Compound & Space group & Theory & Remark & Result \\
\hline
Ca2Fe3NiAs4 & Ibam & r2SCAN & - & total magnetic moment per formula unit 0.00 μB \\
V5Mn6Ga & Immm & r2SCAN & - & total magnetic moment per formula unit 4.40 μB \\
Cs2NaSn3Sb3 & P3m1 & r2SCAN+rVV10 & - & total magnetic moment 0.00 μB per formula unit \\
Hf3Al7Si2 & I-4m2 & r2SCAN & - & net moment per formula unit 0.00 μB \\
MnThF6 & Pmn21 & r2SCAN+U & - & net magnetic moment 0.00 μB/formula unit \\
MoGaAl & Fdd2 & HSE06 & - & total spin moment 0.00 μB/formula unit \\
Fe2BP3O12 & P63/m & vdW-DF-cx & in its own antiferromagnetic order & magnetic moment per formula unit 0.00 μB \\
K2FeSe2O6 & R-3m & HSE06 & other calculations of this phase find no net moment & total spin moment 4.00 μB per formula unit \\
GdLuO3 & Pnma & r2SCAN & - & magnetic moment per formula unit 0.00 μB \\
Pa15ZrN16 & Im-3m & r2SCAN & - & magnetic moment 0.00 μB/formula unit \\
LaMn5Al7 & C2 & PBE & - & net moment per formula unit 0.00 μB \\
TlInSeS & P63/mmc & r2SCAN+rVV10 & - & net magnetic moment 0.00 μB per formula unit \\
ThCH & P-3m1 & r2SCAN+rVV10 & - & magnetic moment 0.00 μB/formula unit \\
SrSn3S4 & Pm & r2SCAN+rVV10 & - & magnetic moment 0.00 μB/formula unit \\
Zr(SO4)2 & Pnma & r2SCAN+rVV10 & - & total spin moment 0.00 μB/formula unit \\
Mn2Co3NiAu2N & Fmm2 & PBEsol & another spin order may be lower & magnetic moment 9.89 μB per formula unit \\
Y2WN4 & Pnma & r2SCAN & - & net moment 0.00 μB per formula unit \\
Li2HfF6 & P-31m & r2SCAN & - & net moment 0.00 μB/formula unit \\
Ba2ZrFeO6 & Fm-3m & r2SCAN & other calculations of this phase find no net moment & total spin moment 4.00 μB per formula unit \\
Ag4CdFe2HfO8 & C2/m & r2SCAN & - & magnetic moment per formula unit 0.00 μB \\
U2C2As & C2/m & r2SCAN & - & total spin moment per formula unit 0.00 μB \\
NaLiGa2Te4 & I-4 & r2SCAN+rVV10 & - & total spin moment 0.00 μB per formula unit \\
Bi2TiFeO6 & Amm2 & LDA & another spin order may be lower & magnetic moment 4.0 μB per formula unit \\
orthorhombic OsB2 & Pmmn & r2SCAN+rVV10 & - & magnetic moment 0.00 μB/formula unit \\